Computed values

Calculations on ScZrP$_2$ (R-3m) with r²SCAN yield an energy above hull of 7 meV/atom, a cohesive energy of 5.75 eV/atom, a states at Fermi level of 0.38 per eV per atom, an unenhanced Sommerfeld coefficient of 3.64 mJ/(mol K²) and a density of 4.43 g/cm³.
Calculations on rutile niobium dioxide (NbO2) with PBEsol+DMFT yield an electronic heat capacity coefficient γ of 4.245 mJ/(mol K²).